We ran r2SCAN meta-GGA on MoRuSi (Pnma) and found that its net moment is 0.00 μB/formula unit. We ran DFT (PBEsol) on rhombohedral Fe₅Mn₃Pt₂ (R3̄m, No. 166) (remark: another spin order may be lower) and found that its net moment is 17.88 μB/formula unit. When orthorhombic WNbV₂O₈ (Pmmm, No. 47) is calculated with DFT (PBEsol) (remark: another spin order may be lower), the net moment is 3.58 μB/formula unit. We ran r2SCAN+U on trigonal Ni₂Cr₂Ge₂O₉ (P3̄c1, No. 165) and found that its net moment is 2.00 μB/formula unit. When monoclinic CuCrV₂O₆ (C2, No. 5) is calculated with r2SCAN meta-GGA (remark: another spin order may be lower), the net moment is 5.95 μB/formula unit. We ran DFT (PBEsol) on CaMgAl (Imma) and found that its net moment is 0.00 μB/formula unit. We ran HSE06 hybrid DFT on chalcopyrite cadmium germanium phosphide (I4̄2d, No. 122) and found that its net moment is 0.00 μB/formula unit. We ran r2SCANh on RaTiO3 (Amm2) and found that its net moment is 0.00 μB/formula unit. When trigonal barium zincate (P3₁21, No. 152) is calculated with HSEsol, the net moment is 0.00 μB/formula unit. We ran r2SCAN meta-GGA on Mg4(CN2)N2 (Pnma) and found that its net moment is 0.00 μB/formula unit. When triclinic RbKI₂Br₄ (P1̄, No. 2) is calculated with r2SCAN+rVV10, the net moment is 0.00 μB/formula unit. We ran r2SCAN meta-GGA on Co3NiCu8 (P3m1) (remark: the magnetic order is undecided) and found that its net moment is 6.20 μB/formula unit. When La6TcO12 (R-3) is calculated with r2SCAN meta-GGA (remark: the magnetic order is undecided), the net moment is 1.00 μB/formula unit. When MgTi4N5 (I4/m) is calculated with r2SCAN meta-GGA, the net moment is 0.00 μB/formula unit. When orthorhombic NaLi₂Ti₈Ga₇Al₂ (Cmcm, No. 63) is calculated with r2SCAN+rVV10, the net moment is 0.00 μB/formula unit. We ran r2SCAN meta-GGA on monoclinic Ba₅Co₂BiO₁₀ (Cm, No. 8) (remark: another spin order may be lower) and found that its net moment is 7.00 μB/formula unit. We ran r2SCAN+rVV10 on monoclinic PtTiF₇ (P2/c, No. 13) and found that its net moment is 0.00 μB/formula unit. We ran r2SCAN meta-GGA on tetragonal hafnium oxide phosphate (I4/m, No. 87) and found that its net moment is 0.00 μB/formula unit. When ThI2Cl2 (I212121) is calculated with DFT (PBE), the net moment is 0.00 μB/formula unit. When tetragonal Ti₅Hg₄ (I4/mmm, No. 139) is calculated with r2SCAN meta-GGA (remark: the magnetic order is undecided), the net moment is 0.00 μB/formula unit. We ran r2SCAN+U on MnTiO3 (Pnma) and found that its net moment is 0.00 μB/formula unit. When cubic Zr₁₆BiAs₁₅ (Im3̄m, No. 229) is calculated with r2SCAN meta-GGA, the net moment is 0.00 μB/formula unit. When monoclinic As₂SeS₂ (P2₁/c, No. 14) is calculated with r2SCAN+rVV10, the net moment is 0.00 μB/formula unit. When tetragonal VRh₄Pt₄ (I4/mmm, No. 139) is calculated with r2SCAN meta-GGA, the net moment is 0.00 μB/formula unit.